First-principles data

Task: estimate the r²SCAN result for Hf3NiPd2Al3 (space group P-62m) (remark: metallic, and in good metals electrons carry most of the heat).
Answer: ratio of bulk modulus to shear modulus 2.00, vl 5.14 km/s, transverse wave speed cT 2.82 km/s, average acoustic velocity 3.14 km/s, θ_Debye 366 K and minimum lattice thermal conductivity 0.92 W/(m K)

Task: estimate the r²SCAN result for Au3Dy3Sb4 (space group I-43d).
Answer: ratio of bulk modulus to shear modulus 2.02, vl 3.69 km/s, transverse wave speed cT 2.02 km/s, average acoustic velocity 2.25 km/s, θ_Debye 232 K and minimum lattice thermal conductivity 0.52 W/(m K)

Task: estimate the r²SCAN result for GaAuNi3La (space group P2/m) (remark: metallic, and in good metals electrons carry most of the heat).
Answer: ratio of bulk modulus to shear modulus 2.59, vl 4.45 km/s, transverse wave speed cT 2.25 km/s, average acoustic velocity 2.52 km/s, θ_Debye 297 K and minimum lattice thermal conductivity 0.78 W/(m K)

Task: estimate the r²SCAN result for MoSb2Se (space group P2_1/c) (remark: metallic, and in good metals electrons carry most of the heat).
Answer: ratio of bulk modulus to shear modulus 1.65, vl 3.57 km/s, transverse wave speed cT 2.07 km/s, average acoustic velocity 2.29 km/s, θ_Debye 232 K and minimum lattice thermal conductivity 0.50 W/(m K)

Task: estimate the r2SCAN+rVV10 result for AgYSrTe2S (space group Cmcm).
Answer: ratio of bulk modulus to shear modulus 1.71, vl 3.91 km/s, transverse wave speed cT 2.24 km/s, average acoustic velocity 2.49 km/s, θ_Debye 246 K and minimum lattice thermal conductivity 0.51 W/(m K)

Task: estimate the r²SCAN result for In8IrCe2 (space group P4/mmm) (remark: metallic, and in good metals electrons carry most of the heat).
Answer: ratio of bulk modulus to shear modulus 1.61, vl 3.83 km/s, transverse wave speed cT 2.23 km/s, average acoustic velocity 2.48 km/s, θ_Debye 254 K and minimum lattice thermal conductivity 0.55 W/(m K)

Q: What does r²SCAN give for In4MgCuS8 (space group R3m) (remark: metallic, and in good metals electrons carry most of the heat)?
A: The ratio of bulk modulus to shear modulus is 3.11, the vl is 4.93 km/s, the transverse wave speed cT is 2.34 km/s, the average acoustic velocity is 2.63 km/s, the θ_Debye is 281 K and the minimum lattice thermal conductivity is 0.69 W/(m K).

Task: estimate the r2SCAN+U result for NiPt2O6As (space group C2/c).
Answer: ratio of bulk modulus to shear modulus 2.07, vl 5.49 km/s, transverse wave speed cT 2.98 km/s, average acoustic velocity 3.32 km/s, θ_Debye 439 K and minimum lattice thermal conductivity 1.3 W/(m K)